DFT results

HSE06 with spin–orbit coupling gives BaSrMgSb2 in Cmc21 a thermopower S (undoped, a direction, 600 K) of -530 μV/K, a thermopower S (undoped, a direction, 900 K) of -383 μV/K, an intrinsic b-axis thermopower at 900 K of -63 μV/K, a c-axis Seebeck coefficient αc (undoped, T = 600 K) of 374 μV/K and a c-axis Seebeck coefficient αc (undoped, T = 900 K) of 236 μV/K.